Calculated properties

the interface of SrHf₀.₅Ti₀.₅O₃ with PbHfO₃, (001) orientation, at the in-plane lattice constant of PrScO₃ was studied in a dielectric-dependent hybrid+SOC, where its VBO (SrHf₀.₅Ti₀.₅O₃ relative to PbHfO₃) equals -0.950 eV, its calculated energy gap of SrHf₀.₅Ti₀.₅O₃ equals 4.620 eV and its calculated energy gap of PbHfO₃ equals 3.424 eV.

Within a dielectric-dependent hybrid+SOC, the interface of K₀.₅Ag₀.₅Ta₀.₂₅Nb₀.₇₅O₃ with Sr₀.₅Pb₀.₅ZrO₃, (001) orientation, at the in-plane lattice constant of CaZr₀.₅Hf₀.₅O₃ is found to have a VBO (K₀.₅Ag₀.₅Ta₀.₂₅Nb₀.₇₅O₃ relative to Sr₀.₅Pb₀.₅ZrO₃) of -0.620 eV, a calculated energy gap of K₀.₅Ag₀.₅Ta₀.₂₅Nb₀.₇₅O₃ of 2.795 eV and a calculated energy gap of Sr₀.₅Pb₀.₅ZrO₃ of 4.045 eV.

Within a dielectric-dependent hybrid+SOC, PbTiO3/KTaO3 on SrTiO3(001) is found to have a VBO (PbTiO₃ relative to KTaO₃) of 1.311 eV, a calculated energy gap of PbTiO₃ of 2.410 eV and a calculated energy gap of KTaO₃ of 3.854 eV.

Within a dielectric-dependent hybrid+SOC, the interface of BiLuO₃ with La₀.₅Bi₀.₅In₀.₅Y₀.₅O₃, (001) orientation, at the in-plane lattice constant of La₀.₅Bi₀.₅In₀.₅Y₀.₅O₃ is found to have a VBO (BiLuO₃ relative to La₀.₅Bi₀.₅In₀.₅Y₀.₅O₃) of 0.299 eV, a calculated energy gap of BiLuO₃ of 3.56 eV and a calculated energy gap of La₀.₅Bi₀.₅In₀.₅Y₀.₅O₃ of 4.21 eV.